First-principles data

monoclinic ZnH2P2O7 (C2/c) by r2SCAN meta-GGA -> electron effective mass along the b axis 0.46 m₀, electron effective mass at 16° from the a axis 0.47 m₀, conduction-band effective mass at 16° from the normal to the (001) plane 0.49 m₀
HgAu2S2 (C2/m) by r2SCAN+rVV10 -> electron effective mass 0.27 m₀
tetragonal BeAu3Sr (P4/nmm) by r2SCAN meta-GGA -> principal EFG component V_zz at the Sr site 1.41 ×10²¹ V/m², electric field gradient asymmetry η at the strontium nucleus 0.00, magnitude of the Sr quadrupole coupling constant 10.4 MHz, max. NQR freq. (Sr) 1.74 MHz, principal EFG component V_zz at the Be site -0.29 ×10²¹ V/m², electric field gradient asymmetry η at the beryllium nucleus 0.00
tetragonal ZnCdMg2O4 (I-42m) by r2SCAN meta-GGA (remark: signs depend on the cell's orientation) -> piezoelectric matrix element e14 (stress-charge form) -0.76 C m⁻², piezoelectric matrix element e36 (stress-charge form) -0.85 C m⁻²
Mn2HfAl (Fm-3m), (110) surface by r2SCAN meta-GGA -> workfunction 4.11 eV
triclinic Rb2Pu3O14Te2 (P-1) by r2SCAN meta-GGA -> energy above hull (E_hull) 21 meV per atom, cohesive energy E_c 4.88 eV per atom, theoretical density 6.10 g/cm3, DFT+SOC formation energy -2.281 eV per atom
tetragonal Al5AgTi4 (P4/mmm) by PET-OMat-S (machine-learned potential) -> min. optical phonon freq. at Γ (imag. as negative) 59.77 cm⁻¹
CsAlO2 (Fd-3m) by r2SCAN meta-GGA -> principal EFG component V_zz at the Cs site 0.00 ×10²¹ V/m², principal EFG component V_zz at the Al site 0.00 ×10²¹ V/m², principal EFG component V_zz at the O site 3.53 ×10²¹ V/m², electric field gradient asymmetry η at the oxygen nucleus 0.00, magnitude of the O quadrupole coupling constant 2.19 MHz, max. NQR freq. (O) 0.656 MHz
hexagonal AlZn3Ca2 (P6_3/mmc) by PET-MAD-S 1.6 (machine-learned potential) -> polycrystalline shear modulus in the Voigt-Reuss-Hill approximation 37.68 GPa, VRH Young's modulus 90.83 GPa, single-crystal elastic constant C11 96.31 GPa, single-crystal elastic constant C12 29.14 GPa, single-crystal elastic constant C13 22.33 GPa, single-crystal elastic constant C33 123.5 GPa
orthorhombic CrO3 (Amm2) by r2SCAN+rVV10 shifted to the HSE06 gap -> refractive index n along [100] at λ = 589 nm 2.20, index of refraction along b at a wavelength of 589 nm 2.46, refractive index along the c axis at 589 nm 2.06; vs measured: CrO3 (Ama2): refractive index 1.722 (film, at 248 nm)
orthorhombic Al2SrS4 (Fddd), interstitial Sr, in the growth environment that most promotes this defect by r2SCAN with HSE06 band edges (remark: further charges may be stable) -> formation energy with the Fermi level at midgap 1.41 eV
tetragonal MoGa2O6 (P4_2/mnm) by r2SCAN + spin-orbit coupling -> valence-band spin-splitting energy 0.00 meV, spin-splitting coefficient α_VB 0.00 eV Å, conduction-band spin splitting Δ_c 0.00 meV, conduction-band spin-splitting constant α 0.00 eV Å